{"formula": "Ba2Zn4Ga3Ge", "sg": "P-4m2, no. 115", "xc": "r²SCAN", "shortest Zn–Ga distance [Å]": 2.63, "shortest Zn–Ge distance [Å]": 2.65, "shortest Ba–Zn distance [Å]": 3.43}
{"formula": "ZrVSi", "sg": "P-62m, no. 189", "case": "lattice parameters set to ZrTiSi values", "xc": "PBEsol+DMFT", "largest long-lived d-shell local moment in the paramagnetic state [μB]": 0.963, "maximum short-time (τ = 0) d-shell moment [μB]": 2.143, "quasi-particle mass in units of the bare band mass": 1.823}
{"formula": "Li4IrO4", "sg": "I4/m, no. 87", "xc": "HISS", "remark": "not the ground state; doubtful", "directionally averaged hole effective mass (harmonic mean) [m₀]": 0.879}
{"formula": "KAm2NbO6", "sg": "C2/m", "xc": "r²SCAN", "magnitude of the Nb quadrupole coupling constant [MHz]": 66.6, "highest zero-field quadrupole resonance frequency of the Nb nuclei [MHz]": 11.1}